Simulation summary

rhombohedral CuSc2SbO6 in R3, rhombohedral; DFT (r2SCAN); electric field gradient V_zz at Cu: 11.3 ×10²¹ V/m²; quadrupole asymmetry parameter for copper: 0.00; magnitude of the Cu quadrupole coupling constant: 60.2 MHz; highest Cu NQR frequency: 30.1 MHz; electric field gradient V_zz at Sb: 2.48 ×10²¹ V/m²; quadrupole asymmetry parameter for antimony: 0.00
KLiPu2Cl8 in P2/m; r2SCAN+U; electric field gradient V_zz at K: -1.68 ×10²¹ V/m²; quadrupole asymmetry parameter for potassium: 0.30; magnitude of the K quadrupole coupling constant: 2.45 MHz; highest K NQR frequency: 1.24 MHz; electric field gradient V_zz at Li: 0.114 ×10²¹ V/m²; quadrupole asymmetry parameter for lithium: 0.26
trigonal KInVCl6 in P-31c, trigonal; r2SCAN+U+rVV10; electric field gradient V_zz at Cl: -9.52 ×10²¹ V/m²; quadrupole asymmetry parameter for chlorine: 0.94; magnitude of the Cl quadrupole coupling constant: 18.8 MHz; highest Cl NQR frequency: 10.7 MHz
rhombohedral NiPd2Pt2 in R-3m, rhombohedral; DFT (r2SCAN); electric field gradient V_zz at Ni: -1.07 ×10²¹ V/m²; quadrupole asymmetry parameter for nickel: 0.00; magnitude of the Ni quadrupole coupling constant: 4.18 MHz; highest Ni NQR frequency: 2.09 MHz; electric field gradient V_zz at Pd: -2.44 ×10²¹ V/m²; quadrupole asymmetry parameter for palladium: 0.00
cubic K2CdNiF6 in Fm-3m, cubic; r2SCAN+U; electric field gradient V_zz at K: 0.00 ×10²¹ V/m²; electric field gradient V_zz at Cd: 0.018 ×10²¹ V/m²; quadrupole asymmetry parameter for cadmium: 0.00; electric field gradient V_zz at Ni: 0.00 ×10²¹ V/m²; electric field gradient V_zz at F: 8.95 ×10²¹ V/m²; quadrupole asymmetry parameter for fluorine: 0.00
orthorhombic Dy(SeO3)Cl in Pnma, orthorhombic; DFT (r2SCAN); electric field gradient V_zz at Se: -36.1 ×10²¹ V/m²; quadrupole asymmetry parameter for selenium: 0.17; electric field gradient V_zz at Cl: 5.31 ×10²¹ V/m²; quadrupole asymmetry parameter for chlorine: 0.33; magnitude of the Cl quadrupole coupling constant: 10.5 MHz; highest Cl NQR frequency: 5.34 MHz
Na3Sr2MoO6 in C2/m; r2SCAN+U; electric field gradient V_zz at Sr: 7.65 ×10²¹ V/m²; quadrupole asymmetry parameter for strontium: 0.37; magnitude of the Sr quadrupole coupling constant: 56.4 MHz; highest Sr NQR frequency: 9.30 MHz; electric field gradient V_zz at Mo: 15.3 ×10²¹ V/m²; quadrupole asymmetry parameter for molybdenum: 0.33
monoclinic HfZrS in C2/m, monoclinic; DFT (r2SCAN); electric field gradient V_zz at Hf: -2.59 ×10²¹ V/m²; quadrupole asymmetry parameter for hafnium: 0.39; magnitude of the Hf quadrupole coupling constant: 211 MHz; highest Hf NQR frequency: 44.6 MHz; electric field gradient V_zz at Zr: -1.03 ×10²¹ V/m²; quadrupole asymmetry parameter for zirconium: 0.54
SrZn4Si2 in Cmmm; DFT (r2SCAN); electric field gradient V_zz at Sr: 2.03 ×10²¹ V/m²; quadrupole asymmetry parameter for strontium: 0.14; magnitude of the Sr quadrupole coupling constant: 15.0 MHz; highest Sr NQR frequency: 2.49 MHz; electric field gradient V_zz at Si: 3.44 ×10²¹ V/m²; quadrupole asymmetry parameter for silicon: 0.05
monoclinic Ag2CoCr2S6 in C2/m, monoclinic; DFT (r2SCAN); electric field gradient V_zz at Cr: 1.78 ×10²¹ V/m²; quadrupole asymmetry parameter for chromium: 0.94; magnitude of the Cr quadrupole coupling constant: 6.46 MHz; highest Cr NQR frequency: 3.68 MHz
cubic cobalt antimony sulfide in P213, cubic; DFT (r2SCAN); electric field gradient V_zz at Co: -2.17 ×10²¹ V/m²; quadrupole asymmetry parameter for cobalt: 0.00; magnitude of the Co quadrupole coupling constant: 22.0 MHz; highest Co NQR frequency: 4.71 MHz; electric field gradient V_zz at Sb: 41.3 ×10²¹ V/m²; quadrupole asymmetry parameter for antimony: 0.00
hexagonal Ti6ZnSb2 in P-62m, hexagonal; DFT (r2SCAN); electric field gradient V_zz at Zn: -2.98 ×10²¹ V/m²; quadrupole asymmetry parameter for zinc: 0.00; magnitude of the Zn quadrupole coupling constant: 8.80 MHz; highest Zn NQR frequency: 2.64 MHz; electric field gradient V_zz at Sb: 6.84 ×10²¹ V/m²; quadrupole asymmetry parameter for antimony: 0.00
tetragonal Y2PdZn7 in P-4m2, tetragonal; DFT (r2SCAN); electric field gradient V_zz at Y: 2.98 ×10²¹ V/m²; quadrupole asymmetry parameter for yttrium: 0.18; electric field gradient V_zz at Pd: -5.08 ×10²¹ V/m²; quadrupole asymmetry parameter for palladium: 0.00; magnitude of the Pd quadrupole coupling constant: 81.0 MHz; highest Pd NQR frequency: 24.3 MHz
YNi2Zn10 in Cmcm; DFT (r2SCAN); electric field gradient V_zz at Y: 1.52 ×10²¹ V/m²; quadrupole asymmetry parameter for yttrium: 0.53; electric field gradient V_zz at Ni: -1.21 ×10²¹ V/m²; quadrupole asymmetry parameter for nickel: 0.44; magnitude of the Ni quadrupole coupling constant: 4.74 MHz; highest Ni NQR frequency: 2.45 MHz
Ca2SiF8 in C2/m; DFT (r2SCAN); electric field gradient V_zz at Ca: 3.49 ×10²¹ V/m²; quadrupole asymmetry parameter for calcium: 0.40; magnitude of the Ca quadrupole coupling constant: 3.44 MHz; highest Ca NQR frequency: 0.726 MHz; electric field gradient V_zz at Si: -2.79 ×10²¹ V/m²; quadrupole asymmetry parameter for silicon: 0.14
monoclinic Y6Sb2PTe3 in C2/m, monoclinic; r2SCAN+rVV10; electric field gradient V_zz at Sb: 1.85 ×10²¹ V/m²; quadrupole asymmetry parameter for antimony: 0.92; magnitude of the Sb quadrupole coupling constant: 24.3 MHz; highest Sb NQR frequency: 6.51 MHz; electric field gradient V_zz at P: -1.20 ×10²¹ V/m²; quadrupole asymmetry parameter for phosphorus: 0.02
orthorhombic Y2RhPtSi4 in Amm2, orthorhombic; DFT (r2SCAN); electric field gradient V_zz at Rh: 1.05 ×10²¹ V/m²
cubic Cs2NaYAt6 in Fm-3m, cubic; r2SCAN+rVV10; electric field gradient V_zz at Cs: 0.00 ×10²¹ V/m²; electric field gradient V_zz at Na: 0.00 ×10²¹ V/m²; electric field gradient V_zz at Y: 0.00 ×10²¹ V/m²; electric field gradient V_zz at At: 31.4 ×10²¹ V/m²; quadrupole asymmetry parameter for astatine: 0.00
rhombohedral Rb3Be2F8 in R-3m, rhombohedral; DFT (r2SCAN); electric field gradient V_zz at Be: 0.05 ×10²¹ V/m²; quadrupole asymmetry parameter for beryllium: 0.00; magnitude of the Be quadrupole coupling constant: 0.065 MHz; highest Be NQR frequency: 0.032 MHz
orthorhombic La2NiRhSi4 in Amm2, orthorhombic; DFT (r2SCAN); electric field gradient V_zz at Ni: -3.70 ×10²¹ V/m²; quadrupole asymmetry parameter for nickel: 0.02; magnitude of the Ni quadrupole coupling constant: 14.5 MHz; highest Ni NQR frequency: 7.25 MHz; electric field gradient V_zz at Rh: -5.37 ×10²¹ V/m²; quadrupole asymmetry parameter for rhodium: 0.04
rhombohedral Li6CdPb in R-3m, rhombohedral; DFT (r2SCAN); electric field gradient V_zz at Cd: 3.11 ×10²¹ V/m²; quadrupole asymmetry parameter for cadmium: 0.00; electric field gradient V_zz at Pb: 11.3 ×10²¹ V/m²; quadrupole asymmetry parameter for lead: 0.00
triclinic BaCu2SiSeS3 in P1, triclinic; DFT (r2SCAN); electric field gradient V_zz at Se: 22.0 ×10²¹ V/m²; quadrupole asymmetry parameter for selenium: 0.63
MgRh2Ga2 in P4/mbm; DFT (r2SCAN); electric field gradient V_zz at Mg: 3.06 ×10²¹ V/m²; quadrupole asymmetry parameter for magnesium: 0.00; magnitude of the Mg quadrupole coupling constant: 14.7 MHz; highest Mg NQR frequency: 4.41 MHz; electric field gradient V_zz at Rh: -4.26 ×10²¹ V/m²; quadrupole asymmetry parameter for rhodium: 0.87
orthorhombic BaLaAgTeSe2 in Cmcm, orthorhombic; r2SCAN+rVV10; electric field gradient V_zz at La: 4.04 ×10²¹ V/m²; quadrupole asymmetry parameter for lanthanum: 0.95; magnitude of the La quadrupole coupling constant: 20.1 MHz; highest La NQR frequency: 3.89 MHz; electric field gradient V_zz at Te: -14.5 ×10²¹ V/m²; quadrupole asymmetry parameter for tellurium: 0.19
Hf2RhGe2 in P4/mbm; DFT (r2SCAN); electric field gradient V_zz at Hf: -12.6 ×10²¹ V/m²; quadrupole asymmetry parameter for hafnium: 0.75; magnitude of the Hf quadrupole coupling constant: 1026 MHz; highest Hf NQR frequency: 206 MHz; electric field gradient V_zz at Rh: -8.11 ×10²¹ V/m²; quadrupole asymmetry parameter for rhodium: 0.00
tetragonal Na5I4Br in I4/mmm, tetragonal; r2SCAN+rVV10; electric field gradient V_zz at Br: -0.36 ×10²¹ V/m²; quadrupole asymmetry parameter for bromine: 0.00; magnitude of the Br quadrupole coupling constant: 2.65 MHz; highest Br NQR frequency: 1.33 MHz
cubic HoPd3S4 in Pm-3n, cubic; DFT (r2SCAN); electric field gradient V_zz at Ho: 0.00 ×10²¹ V/m²; electric field gradient V_zz at S: -10.1 ×10²¹ V/m²; quadrupole asymmetry parameter for sulfur: 0.00; magnitude of the S quadrupole coupling constant: 16.9 MHz; highest S NQR frequency: 8.45 MHz
orthorhombic Th2Zn2In in Cmmm, orthorhombic; DFT (r2SCAN); electric field gradient V_zz at Th: 8.11 ×10²¹ V/m²; quadrupole asymmetry parameter for thorium: 0.88; magnitude of the Th quadrupole coupling constant: 610 MHz; highest Th NQR frequency: 164 MHz; electric field gradient V_zz at Zn: -2.37 ×10²¹ V/m²; quadrupole asymmetry parameter for zinc: 0.88
VPd3 in P63/mmc; DFT (r2SCAN); electric field gradient V_zz at V: -1.02 ×10²¹ V/m²; quadrupole asymmetry parameter for vanadium: 0.00; magnitude of the V quadrupole coupling constant: 1.28 MHz; highest V NQR frequency: 0.274 MHz; electric field gradient V_zz at Pd: 4.39 ×10²¹ V/m²; quadrupole asymmetry parameter for palladium: 0.36
monoclinic Na2Pa2HfSe6 in C2/m, monoclinic; r2SCAN+rVV10; electric field gradient V_zz at Na: -0.18 ×10²¹ V/m²; quadrupole asymmetry parameter for sodium: 0.01; magnitude of the Na quadrupole coupling constant: 0.460 MHz; highest Na NQR frequency: 0.230 MHz; electric field gradient V_zz at Hf: 5.23 ×10²¹ V/m²; quadrupole asymmetry parameter for hafnium: 0.75
tetragonal Sr2Ni4GeSb3 in P-4m2, tetragonal; DFT (r2SCAN); electric field gradient V_zz at Sr: 1.14 ×10²¹ V/m²; quadrupole asymmetry parameter for strontium: 0.62; magnitude of the Sr quadrupole coupling constant: 8.44 MHz; highest Sr NQR frequency: 1.36 MHz; electric field gradient V_zz at Ge: -11.1 ×10²¹ V/m²; quadrupole asymmetry parameter for germanium: 0.00
Pd3Cu2Si in Cmmm; DFT (r2SCAN); electric field gradient V_zz at Si: 1.49 ×10²¹ V/m²; quadrupole asymmetry parameter for silicon: 0.87